Simulation summary

palladium platinum germanide (Pd2PtGe) (space group No. 123) by r2SCAN → absorptive part of the interband relative permittivity at 0.5 eV 26, absorptive part of the interband relative permittivity at 0.75 eV 24, absorptive part of the interband relative permittivity at 1 eV 26, absorptive part of the interband relative permittivity at 1.25 eV 32, absorptive part of the interband relative permittivity at 1.5 eV 36, absorptive part of the interband relative permittivity at 2 eV 52
CaLaAg3 intermetallic (space group No. 63) by r2SCAN → absorptive part of the interband relative permittivity at 3 eV 4.3, absorptive part of the interband relative permittivity at 5 eV 4.7
MgHf2ZrN (space group P4/mmm) by r2SCAN → absorptive part of the interband relative permittivity at 0.5 eV 16, absorptive part of the interband relative permittivity at 0.75 eV 22, absorptive part of the interband relative permittivity at 1 eV 30, absorptive part of the interband relative permittivity at 1.25 eV 24, absorptive part of the interband relative permittivity at 1.5 eV 20, absorptive part of the interband relative permittivity at 2 eV 18
Pd3PtBi4 (space group Cm) by r2SCAN → absorptive part of the interband relative permittivity at 0.5 eV 114, absorptive part of the interband relative permittivity at 0.75 eV 64, absorptive part of the interband relative permittivity at 1 eV 46, absorptive part of the interband relative permittivity at 1.25 eV 38, absorptive part of the interband relative permittivity at 1.5 eV 33, absorptive part of the interband relative permittivity at 2 eV 27